Calculated properties

compound & symmetry & system & method & mean binding energy of Li in the voids [eV] & mean voltage on filling with Li [V] & swelling on filling with Li [%] & Li atoms taken up per formula unit & energy above rivals once filled with Li [meV per atom] \\
\hline
tantalum niobium oxide (Ta$_2$NbO$_8$) & C2/m & element: Li & r2SCAN meta-GGA & 4.05 & 4.05 & -5.4 & 1 & 36 \\